First-principles data

r2SCAN+rVV10 gives Ga2PtBa8 (C2/m, no. 12) an E_hull of 42 meV per atom, a cohesion energy of 3.07 eV/atom, a N(EF) of 0.63 per eV per atom, a γ_band of 16.4 mJ/(mol K²), a crystallographic density Dx of 4.47 g/cm³ and a ΔHf (incl. SOC) of -0.329 eV/atom.

r2SCAN meta-GGA predicts that Al2Y4S (C2/m, no. 12) has an E_hull of 24 meV per atom, a cohesion energy of 4.72 eV/atom, a N(EF) of 0.63 per eV per atom, a γ_band of 10.43 mJ/(mol K²) and a crystallographic density Dx of 4.10 g/cm³.

r2SCAN+U predicts that SnInNi2O6 (R3, no. 146) has an E_hull of 54 meV per atom, a N(EF) of 0.20 per eV per atom, a γ_band of 4.7 mJ/(mol K²), a crystallographic density Dx of 6.80 g/cm³ and a ΔHf (incl. SOC) of -1.518 eV/atom.

r2SCAN meta-GGA gives Mn3Pd2Au3 (P-62m) an E_hull of 60 meV per atom, a cohesion energy of 3.87 eV/atom, a N(EF) of 0.28 per eV per atom, a γ_band of 5.28 mJ/(mol K²), a crystallographic density Dx of 12.46 g/cm³ and a ΔHf (incl. SOC) of -0.352 eV/atom.

r2SCAN meta-GGA gives GaNb2B (P63/mmc, no. 194) an E_hull of 110 meV per atom, a cohesion energy of 6.01 eV/atom, a N(EF) of 0.24 per eV per atom, a γ_band of 2.24 mJ/(mol K²) and a crystallographic density Dx of 7.31 g/cm³.

r2SCAN meta-GGA gives RhLaBaO4 (I4mm, no. 107) an E_hull of 26 meV per atom, a cohesion energy of 5.77 eV/atom, a N(EF) of 0.03 per eV per atom, a γ_band of 0.49 mJ/(mol K²) and a crystallographic density Dx of 7.22 g/cm³.

r2SCAN meta-GGA predicts that Sn2Sc6As (P-62m, no. 189) has an E_hull of 29 meV per atom, a cohesion energy of 4.52 eV/atom, a N(EF) of 0.87 per eV per atom, a γ_band of 18.45 mJ/(mol K²), a crystallographic density Dx of 4.80 g/cm³ and a ΔHf (incl. SOC) of -0.789 eV/atom.

r2SCAN meta-GGA predicts that ZnAuMg4 (I422, no. 97) has an E_hull of 47 meV per atom, a cohesion energy of 2.24 eV/atom, a N(EF) of 0.30 per eV per atom, a γ_band of 4.32 mJ/(mol K²), a crystallographic density Dx of 5.09 g/cm³ and a ΔHf (incl. SOC) of -0.294 eV/atom.

r2SCAN meta-GGA predicts that VTi4N (Cmc21, no. 36) has an E_hull of 79 meV per atom, a cohesion energy of 5.35 eV/atom, a N(EF) of 0.73 per eV per atom, a γ_band of 10.32 mJ/(mol K²) and a crystallographic density Dx of 4.85 g/cm³.

r2SCAN meta-GGA predicts that RhY2As (Amm2, no. 38) has an E_hull of 105 meV per atom, a cohesion energy of 5.38 eV/atom, a N(EF) of 0.12 per eV per atom, a γ_band of 1.16 mJ/(mol K²) and a crystallographic density Dx of 6.74 g/cm³.

r2SCAN+rVV10 predicts that ZnSr2As (Amm2, no. 38) has an E_hull of 114 meV per atom, a cohesion energy of 2.99 eV/atom, a N(EF) of 0.31 per eV per atom, a γ_band of 2.92 mJ/(mol K²) and a crystallographic density Dx of 4.57 g/cm³.

r2SCAN meta-GGA gives Ga2InPd2Sr (P-3m1, no. 164) an E_hull of 60 meV per atom, a cohesion energy of 3.65 eV/atom, a N(EF) of 0.28 per eV per atom, a γ_band of 4.02 mJ/(mol K²) and a crystallographic density Dx of 7.33 g/cm³.